Simulation summary

formula	symmetry	functional	magnetic moment [μB/formula unit]
Ru3B4	P63/mmc	r2SCAN meta-GGA	0.00